Calculated properties

- cubic Ni4InSb12 (Im-3): r2SCAN hull distance 62 meV atom⁻¹, crystal binding energy relative to isolated atoms 3.14 eV per atom, electronic density of states at the Fermi level N(E_F) 0.54 per eV per atom, γ_band 21.4 mJ/(mol K²), calculated density 7.59 g cm⁻³, E_form (SOC) -0.100 eV per atom
- orthorhombic YPS (Pnma): r2SCAN heat capacity at constant volume (50 K) 12.0 J/(mol K), heat capacity at constant volume (100 K) 36.3 J/(mol K), heat capacity at constant volume (200 K) 59.7 J/(mol K), heat capacity at constant volume (298 K) 67.2 J/(mol K), heat capacity at constant volume (600 K) 72.9 J/(mol K), heat capacity at constant volume (1000 K) 74.1 J/(mol K)
- CsReF6 (R-3): r2SCAN S_vib(50 K) 57.6 J/(mol K), S_vib(100 K) 120.8 J/(mol K), S_vib(200 K) 209.6 J/(mol K), S_vib(298 K) 272.8 J/(mol K), S_vib(600 K) 399.2 J/(mol K), S_vib(1000 K) 498.4 J/(mol K)
- rhombohedral Bi2MnSnO6 (R3): r²SCAN+U S_vib(50 K) 27 J/(mol K), S_vib(100 K) 77 J/(mol K), S_vib(200 K) 173 J/(mol K), S_vib(298 K) 249 J/(mol K), S_vib(600 K) 406 J/(mol K), S_vib(1000 K) 530 J/(mol K)
- Rh3SnB (P4/mbm): r²SCAN, quasi-harmonic to first order, at constant pressure, with the electrons' part, if any C_P (r²SCAN, T = 300 K) 113.0 J/(mol K)
- Pb2MnReO6 (C2/m): r²SCAN+U hull distance 18 meV atom⁻¹, electronic density of states at the Fermi level N(E_F) 0.25 per eV per atom, γ_band 5.8 mJ/(mol K²), calculated density 9.57 g cm⁻³, E_form (SOC) -1.613 eV per atom
- tetragonal MgNi5Sn (P4/mmm), lattice fixed to that of MgPd5Sn: PBEsol+DMFT electronic specific-heat coefficient γ 68.474 mJ/(mol K²)
- spinel trizirconium tetranitride (Zr3N4): r2SCAN S_vib(50 K) 7.0 J/(mol K), S_vib(100 K) 29.4 J/(mol K), S_vib(200 K) 82.6 J/(mol K), S_vib(298 K) 130.9 J/(mol K), S_vib(600 K) 235.2 J/(mol K), S_vib(1000 K) 320.6 J/(mol K)
- Ta2IrAu (P4/mmm): r2SCAN hull distance 69 meV atom⁻¹, crystal binding energy relative to isolated atoms 6.98 eV per atom, electronic density of states at the Fermi level N(E_F) 0.71 per eV per atom, γ_band 6.68 mJ/(mol K²), calculated density 18.84 g cm⁻³, E_form (SOC) -0.387 eV per atom
- orthorhombic ZnZr6N4 (Cmcm): r²SCAN, harmonic DFT (r2SCAN) vibrational entropy at T = 298 K 249 J/(mol K), highest Γ-point phonon frequency without LO-TO splitting (r2SCAN) 518 cm⁻¹, largest-magnitude imaginary frequency in the r2SCAN phonon spectrum (shown as negative, 0 if none) 0 cm⁻¹, minimum optical phonon frequency at q = 0 (r2SCAN, imaginary given as negative) 61 cm⁻¹, mode-averaged phonon frequency ω_avg from the r2SCAN meta-GGA 286 cm⁻¹, zero-point energy (r2SCAN) 53.2 meV atom⁻¹
- Ba2PdPt3Ge4 (P-4m2): r2SCAN hull distance 27 meV atom⁻¹, crystal binding energy relative to isolated atoms 4.86 eV per atom, electronic density of states at the Fermi level N(E_F) 0.48 per eV per atom, γ_band 11.4 mJ/(mol K²), calculated density 9.98 g cm⁻³, E_form (SOC) -0.775 eV per atom
- orthorhombic LiCoN (Pmn21): PBEsol+DMFT electronic specific-heat coefficient γ 5.565 mJ/(mol K²)